Computed values

At the r2SCAN+SOC level, Cl5CsFTcTl in P4mm shows a unit-cell volume of 490.8 Å³ and a number of atoms in the cell of 18.

At the PET-OMat-S (machine-learned potential) level, wurtzite ClCu in P63mc shows a cell volume V of 78.83 Å³, a number of formula units Z of 2 and a volume per atom of 19.71 Å³.

According to GGA-PBEsol, ThRuGe2 in Pnma has a volume of the conventional unit cell (16 atoms) of 308.3 Å³ and a volume per atom of 19.27 Å³.

At the GGA-PBE level, C2N4Nb5Ta in Cm shows a unit cell volume (24 atoms) of 282.6 Å³ and a volume per atom of 11.78 Å³.

According to PET-MAD-S 1.6+D3(BJ) (machine-learned potential), GaIn4BP6 in Cm has a unit cell volume (Z = 2) of 523.0 Å³.

At the r²SCAN level, MnN in C2/m shows a cell volume (8 atoms) of 84.32 Å³ and a volume per atom of 10.54 Å³.

According to HISS+SOC, Cd2Hg2SSe3 in P3m1 has a volume of the conventional unit cell of 221.1 Å³ and a number of atoms in the cell of 8.

According to r²SCAN, BaO8Se2Tl2 in R-3m has a unit cell volume (hexagonal axes, Z = 3) of 664.3 Å³ and a volume per atom of 17.03 Å³.